Computed values

GW (G0W0@r2SCAN) run on monoclinic Bi₂O₂Se [No. 15] finished: calculated minimum direct energy gap = 1.98 eV, Z(VBM) = 0.75, quasiparticle weight at the conduction band minimum = 0.80, calculated band gap in the presence of spin-orbit coupling = 1.53 eV, calculated spin-orbit-corrected direct band-gap energy = 1.79 eV
HSE06 + SOC run on cubic magnesium cadmium telluride (MgCd₇Te₈) [No. 216] finished: ratio of electrical conductivity to relaxation time at 900 K without doping = 0.00046 ×10¹⁸ per Ω m s
r2SCAN run on tetragonal platinum ruthenium oxide (PtRuO₄) [No. 109] finished: ab-plane hole mass = 1.5 m_e, c-axis hole mass mh,c = 1.4 m_e
r2SCAN + SOC run on BaSr5O6 [C2/m], electrons finished: maximum power factor per unit relaxation time (PF/τ) at 300 K = 11 ×10¹⁰ W/(m K² s), maximum power factor per unit relaxation time (PF/τ) at 600 K = 30 ×10¹⁰ W/(m K² s), maximum power factor per unit relaxation time (PF/τ) at 900 K = 52 ×10¹⁰ W/(m K² s)
r2SCAN+rVV10 run on P4/mmm NbIr(101) on Fm-3m Al(111) finished: work of separation W_sep = 4.38 J/m^2, shortest film–substrate distance = 2.58 Å, ΔΦ (film relative to the substrate) = 0.340 eV
r2SCAN run on tetragonal yttrium aluminum arsenide (Y₅Al₂As) [No. 140] finished: electron occupation of the 4d subshell per yttrium atom = 2.1, normalized first moment of the occupied Y 4d projected density of states about EF = -1.69 eV, electron occupation of the 3p subshell per aluminum atom = 2.4, normalized first moment of the occupied Al 3p projected density of states about EF = -1.73 eV, electron occupation of the 4s subshell per arsenic atom = 1.6, normalized first moment of the occupied As 4s projected density of states about EF = -11.18 eV
EV93 run on monoclinic Ti-Nb-Al compound Ti₆NbAl₅ [No. 10], at 8 GPa finished: average DOS within approximately ±0.4 eV of the Fermi level = 0.774 states/eV per atom
r2SCAN run on monoclinic copper molybdenum oxide (Cu₄MoO₅) [No. 8] finished: mass density = 5.44 g/cm^3, E_compound − E_competing phases = 34 meV atom⁻¹, cohesive energy = 4.65 eV per atom